First-principles data

CaZn3 (Pnma, No. 62) by r²SCAN → C44 29.2 GPa, C55 15.6 GPa, C66 39.9 GPa
Pd5CdSe (P4/mmm, No. 123), at the lattice parameters of Pd5InSe by GGA-PBEsol → phonon-limited basal-plane resistivity at 300 K 24.73 μΩ cm, c-axis resistivity due to electron-phonon scattering at 300 K 17.75 μΩ cm, dimensionless electron–phonon coupling λel-ph 0.228, electron mean free path λ (300 K) 15.03 nm
FeCo (110) (Pm-3m)/SrZrO3 (001) (Pnma) stack by r2SCAN+rVV10 → shortest distance across the interface 2.08 Å, interface dipole Δ 2.28 eV
BaGdCuO2(BO3) (P4bm) by HSE → calculated lowest direct bandgap 3.74 eV